First-principles data

## BaCa6Mg2 [C2/m]
r²SCAN results
plasma frequency ω_p: 2.85 eV
√⟨v_F²⟩: 3.57 ×10⁵ m/s
ρ_0λ product: 23.6 ×10⁻¹⁶ Ω m²
plasma frequency along the direction where it is lowest: 2.71 eV
maximum plasma frequency: 2.99 eV
resistivity scaling figure of merit ρλ for the best axis: 21.9 ×10⁻¹⁶ Ω m²

## Zn3FeTi4O12 [R3]
r²SCAN results
remark: the magnetic order is undecided
maximum on-site magnetic moment: 3.43 Bohr magnetons
magnetization: 0.23 T
lowest energy among non-FM spin configurations, referenced to FM: 0.0 meV per magnetic atom

## silver zinc gallium telluride (AgZnGaTe3) [Cm], Zn_Ag defect
HSE06 results
E(0/+1) - E_VBM: 0.96 eV
donor ionization energy (0/+1): 0.01 eV

## YCuF5 [C2/c]
r²SCAN results
m*_h,b: 3.5 m_0
c-axis hole effective mass: 30 m_0

## SrCu2SiSe4 [I222]
r²SCAN shifted to the HSE06 gap results
refractive index at 589 nm for light polarized along a: 2.89
refractive index for 589 nm light polarised parallel to the b-axis: 2.78
refractive index n_c at 589 nm: 2.69

## intermetallic Cu5Ag2 [C2/m]
r²SCAN results
reflectivity for light of wavelength 450 nm: 58 %
reflectivity for light of wavelength 550 nm: 68 %
reflectivity for light of wavelength 633 nm: 77 %
reflectivity for light of wavelength 650 nm: 80 %

## magnesium gallium aluminum selenide (MgGaAlSe4) [I-4]
r²SCAN+rVV10 and r²SCAN results
elastic stiffness constant C11: 58.8 GPa
elastic stiffness constant C12: 26.0 GPa
elastic stiffness constant C13: 35.1 GPa
elastic stiffness constant C33: 56.5 GPa
elastic stiffness constant C44: 33.6 GPa
elastic stiffness constant C66: 27.0 GPa

## potassium lithium platinum fluoride (K3Li2PtF9) [P-3m1]
r²SCAN results
density of states effective mass for electrons: 8.1 m_0
300 K effective density of conduction-band states N_C: 5.8e+20 cm⁻³
energy distance from the lowest conduction band to the next: 0.12 eV
hole effective mass m_p*: 12 m_0
m*_DOS,h: 24 m_0
valence band effective density of states N_v at 300 K: 3e+21 cm⁻³

## intermetallic WGaAl4 [P6322]
r²SCAN results
average Ga Bader charge: -0.68 e
average Al Bader charge: 0.85 e

## intermetallic La2IrAuZn4 [Amm2]
r²SCAN results
remark: elastically unstable
elastic stiffness constant C11: 85.4 GPa
elastic stiffness constant C12: 88.6 GPa
elastic stiffness constant C13: 43.0 GPa
elastic stiffness constant C22: 134 GPa
elastic stiffness constant C23: 67.7 GPa
elastic stiffness constant C33: 136 GPa

## KSr2PuCl8 [P2/m]
r²SCAN+rVV10 results
energy separation to the next valence band of the same spin: 0.04 eV
splitting between the highest spin-up and highest spin-down valence states: 1.87 eV

## gold zinc germanide (AuZnGe) [F-43m]
r²SCAN results
E_form: -0.06 eV atom⁻¹

## Dy3CuGeS7 [P63]
r²SCAN results
remark: without LO-TO splitting
maximum zone-center phonon frequency (no LO-TO splitting): 428 1/cm

## C9H12O3S [P21]
r²SCAN+rVV10 results
E_hull: 171 meV/atom
cohesion energy: 4.65 eV atom⁻¹
theoretical density: 1.45 g/cm^3

## intermetallic Ba2Ag3In4Ga [P-4m2]
r²SCAN results
magnitude of C_Q(Ga): 14.9 MHz
highest-frequency Ga NQR line: 7.44 MHz

## Rb3TlO2 [Pmmn]
r²SCAN+rVV10 results
average Rb Bader charge: 0.78 e
average Tl Bader charge: 0.31 e
average O Bader charge: -1.32 e

## Nb5Si3 [I4/mcm]
r²SCAN results
intraband plasma frequency Ω_p: 3.7 eV
rms electron speed at E_F: 0.49 ×10⁶ m/s
electron–phonon coupling-weighted log-average phonon energy ħω_log: 24 meV
Allen–Dynes root-mean-square phonon frequency ω_2: 27 meV
λ⟨(ħω)²⟩: 230 meV²
phonon energy at which the cumulative electron-phonon coupling λ(ω) reaches half its total: 22 meV

## NaBa3Si23 silicon clathrate
r²SCAN results
Ba 5d contribution to N(E_F) in states per eV per Ba atom: 0.74
Si 3p contribution to N(E_F) in states per eV per Si atom: 0.23

## barium scandium oxide (Ba3Sc4O9) [R-3], 300 K
r²SCAN results
lattice heat conductivity: 2.6 W/m-K
monoisotopic lattice thermal conductivity: 2.6 W/m-K
polycrystalline lattice thermal conductivity (100 nm grain size): 2.3 W/m-K
thermal diffusivity due to phonons: 1.1 mm²/s
volumetric specific heat at constant volume: 2.36 MJ/(m³ K)
heat-capacity-weighted anharmonic linewidth (% of frequency): 4.1

## CsHP2O6 [P-1]
r²SCAN results
m_h at 5° to [001]: 19 m_0

## HfZrAl6 [I4mm]
PBEsol results
theoretical density: 5.30 g/cm^3
decomposition energy (negative if stable): 0 meV/atom
D(E_F): 0.28 per eV per atom

## yttrium niobium carbide (Y2Nb2C3) [C2/m]
r²SCAN results
Y 4d contribution to N(E_F) in states per eV per Y atom: 0.47
Nb 4d contribution to N(E_F) in states per eV per Nb atom: 0.70
C 2p contribution to N(E_F) in states per eV per C atom: 0.12

## Ba4Ga3Si20 [Pm-3n]
r²SCAN results
elastic shear modulus: 56.0 GPa
elastic modulus (E): 136 GPa
ν: 0.22
theoretical density: 3.87 g/cm^3
bulk modulus under hydrostatic loading: 79.8 GPa
elastic anisotropy index Aᵁ: 0.06

## copper cobalt fluoride (Cu3CoF8) [P1]
r²SCAN+U results
elastic stiffness constant C24: 5.6 GPa
elastic stiffness constant C25: 1.6 GPa
elastic stiffness constant C26: -22.0 GPa
elastic stiffness constant C34: 4.8 GPa
elastic stiffness constant C35: 3.4 GPa
elastic stiffness constant C36: -16.0 GPa

## Ga7BN8 [Cm]
GW (G₀W₀@r²SCAN) results
calculated E_gap: 3.69 eV

## sodium cobalt chloride (Na2Co3Cl8) [R-3m]
r²SCAN+U results
electric field gradient V_zz at Na: -0.62 ×10²¹ V/m²
asymmetry parameter η of the Na EFG tensor: 0.00
magnitude of C_Q(Na): 1.55 MHz
highest-frequency Na NQR line: 0.777 MHz
electric field gradient V_zz at Co: 8.28 ×10²¹ V/m²
asymmetry parameter η of the Co EFG tensor: 0.59

## TiH2S [R3m]
r²SCAN results
atomic volume: 9.3 Å^3/atom

## intermetallic Sc5Ru4Rh [P4/mmm], (110) face, 6.7 Å slab
HSE06 results
average DOS within approximately ±0.2 eV of the Fermi level: 0.679 states/eV per atom

## CdZnSeS [R3m]
r²SCAN results
bulk modulus divided by modulus of rigidity: 2.75
longitudinal elastic wave velocity (v_l): 4.23 km/s
shear-wave speed c_s: 2.09 km/s
average sound speed v_avg: 2.35 km/s
θ_Debye: 242 K
lower limit of lattice thermal conductivity: 0.56 W/m-K

## TiGeTe [P4/nmm]
HSE06 results
lowest zone-center optical phonon frequency (negative if imaginary): 96.06 1/cm

## intermetallic Ti2Ir3In2 [R-3m]
PBEsol + spin-orbit coupling results
EPC constant λ: 0.25
partial λ of the lowest three phonon branches relative to λ_tot: 30 %
SC transition temperature (Tc): 0.00 K
T_c^aniso: 0.00 K
renormalized Sommerfeld coefficient γ_0(1 + λ_ep): 8.8 mJ/(K² mol of formula units)
total density of states at E_F (spin up + spin down): 0.43 per eV per atom

## C8H8INO [P21/c]
r²SCAN+rVV10 results
E_hull: 220 meV/atom
cohesion energy: 4.85 eV atom⁻¹
theoretical density: 2.06 g/cm^3
ΔE_f with SOC: -0.139 eV atom⁻¹